First-principles data

Crystal	Space group	Theory	Result
monoclinic C3 Mn4 Mo2 Zn3	#15	r²SCAN	electric field gradient V_zz at Mo 5.31 ×10²¹ V/m²; electric field gradient asymmetry η at the molybdenum nucleus 0.33; magnitude of the Mo quadrupole coupling constant 2.83 MHz; highest ν_NQR(Mo) 0.831 MHz
TiNbP2	P-3m1	r²SCAN	electric field gradient V_zz at Ti -3.83 ×10²¹ V/m²; electric field gradient asymmetry η at the titanium nucleus 0.00; magnitude of the Ti quadrupole coupling constant 22.9 MHz; highest ν_NQR(Ti) 4.91 MHz; electric field gradient V_zz at Nb -8.53 ×10²¹ V/m²; electric field gradient asymmetry η at the niobium nucleus 0.00
orthorhombic B4 Fe2 Mg1	#71	r²SCAN	electric field gradient V_zz at Mg 0.14 ×10²¹ V/m²; electric field gradient asymmetry η at the magnesium nucleus 0.04; magnitude of the Mg quadrupole coupling constant 0.660 MHz; highest ν_NQR(Mg) 0.198 MHz; electric field gradient V_zz at Fe -5.67 ×10²¹ V/m²; electric field gradient asymmetry η at the iron nucleus 0.89
tetragonal Ag2 Mg2 Sc5 Zn1	#127	r²SCAN	electric field gradient V_zz at Zn 0.52 ×10²¹ V/m²; electric field gradient asymmetry η at the zinc nucleus 0.00; magnitude of the Zn quadrupole coupling constant 1.53 MHz; highest ν_NQR(Zn) 0.460 MHz
monoclinic B1 Bi1 Ca1 F10	#14	r²SCAN	electric field gradient V_zz at Ca 1.47 ×10²¹ V/m²; electric field gradient asymmetry η at the calcium nucleus 0.80; magnitude of the Ca quadrupole coupling constant 1.45 MHz; highest ν_NQR(Ca) 0.290 MHz; electric field gradient V_zz at Bi 12.7 ×10²¹ V/m²; electric field gradient asymmetry η at the bismuth nucleus 0.35
rhombohedral Cr1 O24 P6 V3	#146	r2SCAN+U	electric field gradient V_zz at Cr 0.116 ×10²¹ V/m²; electric field gradient asymmetry η at the chromium nucleus 0.00; magnitude of the Cr quadrupole coupling constant 0.421 MHz; highest ν_NQR(Cr) 0.210 MHz
tetragonal ordered Mg0.2Hg0.8Se	#119	r2SCAN+rVV10	electric field gradient V_zz at Mg 0.51 ×10²¹ V/m²; electric field gradient asymmetry η at the magnesium nucleus 0.00; magnitude of the Mg quadrupole coupling constant 2.45 MHz; highest ν_NQR(Mg) 0.735 MHz
TlLuNb6Cl18	R3	r²SCAN	electric field gradient V_zz at Tl -2.11 ×10²¹ V/m²; electric field gradient asymmetry η at the thallium nucleus 0.00; electric field gradient V_zz at Lu -1.21 ×10²¹ V/m²; electric field gradient asymmetry η at the lutetium nucleus 0.00; magnitude of the Lu quadrupole coupling constant 102 MHz; highest ν_NQR(Lu) 21.9 MHz